- hafnium titanium oxide (Hf₃TiO₈) [I4̄2m, tetragonal]: r2SCAN net magnetic moment 0.00 μB per formula unit
- bismuth iron oxide (BiFeO₃) [R3c, rhombohedral]: RPBE (remark: not the ground state) net magnetic moment 3.60 μB per formula unit
- cubic Laves phase Fe₂Zr: LDA net magnetic moment 2.38 μB per formula unit
- manganese platinum fluoride (MnPtF₆) [R3̄, rhombohedral]: PBEsol (remark: not the ground state) net magnetic moment 5.00 μB per formula unit
- cerium osmium rhodium boride (CeOs₂RhB₂) [Cmmm, orthorhombic]: r2SCAN (remark: the magnetic order is undecided) net magnetic moment 0.44 μB per formula unit
- TaSbO₅ [C2/c, monoclinic]: r²SCAN+rVV10 net magnetic moment 0.00 μB per formula unit
- ZnLaPO [P4/nmm, tetragonal]: HSE06 net magnetic moment 0.00 μB per formula unit
- indium copper manganese sulfide (In₂CuMnS₄) [Fmm2, orthorhombic]: LDA (remark: another spin order may be lower) net magnetic moment 4.17 μB per formula unit
- GdHO₂ [P2₁/m, monoclinic]: OFR2 (remark: other calculations of this phase find no net moment) net magnetic moment 7.0 μB per formula unit
- chromium titanium niobium oxide (CrTiNb₈O₇) [P4/mmm, tetragonal]: r2SCAN (remark: the magnetic order is undecided) net magnetic moment 0.00 μB per formula unit
- La2O3 [C2/m]: r2SCAN net magnetic moment 0.00 μB per formula unit
- palladium antimonide (Pd₄Sb) [R3̄m, rhombohedral]: r2SCAN net magnetic moment 0.00 μB per formula unit
- magnesium beryllium selenide (MgBeSe₂) [Pna2₁, orthorhombic]: r²SCAN+rVV10 net magnetic moment 0.00 μB per formula unit
- B2 CoFe [Pm3̄m, cubic]: PBEsol net magnetic moment 4.47 μB per formula unit
- sodium magnesium vanadium oxide (NaMgVO₄) [Pnma, orthorhombic]: r²SCAN+U net magnetic moment 0.00 μB per formula unit
- NaAuI₄O₁₂ [C2, monoclinic]: r2SCAN net magnetic moment 0.00 μB per formula unit
- intermetallic Mn₂Fe₄CoPd₅ [Pmm2, orthorhombic]: HSE03 (remark: not the ground state) net magnetic moment 24.50 μB per formula unit
- SmAgSb2 [P4/nmm]: r2SCAN (remark: 4f moments left out) net magnetic moment 0.00 μB per formula unit
- Ca3Sb2 [I-43d]: r2SCAN net magnetic moment 0.00 μB per formula unit
- intermetallic RhNi₂ [P3̄m1, trigonal]: r2SCAN (remark: another spin order may be lower) net magnetic moment 2.34 μB per formula unit
- TiVSi4 [F222]: PBEsol net magnetic moment 0.00 μB per formula unit
- platinum molybdenum sulfide (Pt₃₁MoS₃₂) [Imm2, orthorhombic]: r2SCAN net magnetic moment 0.00 μB per formula unit
- BaMoPO6 [P-31c]: r2SCAN (remark: another spin order may be lower) net magnetic moment 1.00 μB per formula unit
- FrTaCl6 [C2/c]: HSEsol net magnetic moment 0.00 μB per formula unit